Computed values

* La2Mg3Cu2 (space group C2/m): r2SCAN formation energy -0.14 eV/atom
* FePd6Sb (space group P4/mmm): PBEsol volume 14.9 Å³/atom
* MgSc2HfN4 (space group P2/m): PBEsol volume 11.1 Å³/atom
* LaRhSn (space group C2/m): r2SCAN unscreened plasma energy of free electrons 2.86 eV, least unscreened plasma energy over polarisations 2.36 eV, lowest plasmon 12.50 eV, sunlight absorbed by an opaque piece 49 %, daylight through a 10 nm film 28 %, width of hyperbolic range 0.00 eV
* Sr3Al2P4 (space group C2/c), Mg_{Al} center: HSE06 (remark: further charges may be stable) transition level above valence band (+1/-1) 0.10 eV, transition level below conduction band (+1/-1) 1.88 eV
* LaIrSn2 (space group Immm): r2SCAN states at the Fermi level 0.38 per eV per atom
* Rh4IrGa5 (space group P4/mmm): r2SCAN colour CIELAB (L*) 74, colour CIELAB (a*) -2, colour CIELAB (b*) -1, colour CIELAB (C*) 3
* MnFeAl2 (space group I4/mmm), (001) face, terminated by half a plane of Al over MnFe: r2SCAN surface energy 2.34 J/m2
* NaBi3O4I2 (space group Amm2): r2SCAN shifted to the HSE06 gap onset of direct absorption at 1 per μm 3.12 eV, calculated onset above band gap 0.44 eV, onset of direct absorption at 10 per μm 3.73 eV, direct absorption at 589 nm 0.00 per μm, efficiency of an ideal solar cell 0.5 μm thick by direct absorption 2.8 %
* In4Ga3P3As4 (space group R3m): PBEsol formation energy -0.23 eV/atom
* MnZn15 (space group P-6m2): r2SCAN resistivity times mean free path along worst axis 17.0 ×10⁻¹⁶ Ω m², spin polarisation of current 34 %
* MoTeSe (space group R3m): r2SCAN+rVV10 and r2SCAN electron Frohlich coupling 0.061, electron polaron binding 1.7 meV, electron polaron mass 0.61 m_e, hole Frohlich coupling 0.082, hole polaron binding 2.3 meV, hole polaron mass 1.1 m_e
* chromium(110) bonded to yttrium disilicate (110): r2SCAN+rVV10 with HSE06 band edges electron barrier 1.92 eV
* MgIn7La4Pt2Li2 (space group P1), -1.5% isotropic strain within the (001) plane: PBEsol density of states within about 0.4 eV of the Fermi level 0.614 states/eV per atom, energy relative to the unstrained cell 3.519 meV/atom, mean in-plane stress, positive in tension -1.672 GPa
* C20H20I3N4O2Re (space group P-1): r2SCAN+rVV10 shear modulus 3.7 GPa, Young's modulus 9.8 GPa, Poisson ratio 0.34, density 2.43 g/cm³, hydrostatic bulk modulus 9.9 GPa, universal anisotropy index 7.8
* YbSe2 (space group P4/nmm): r2SCAN nearest neighbours (Se–Se) 2.81 Å, nearest neighbours (Yb–Se) 2.89 Å